| compound | space group | method | bulk modulus [GPa] |
|---|---|---|---|
| Ce$_{2}$SbH$_{3}$ | P-3m1, No. 164 | DFT (r2SCAN) | 64 |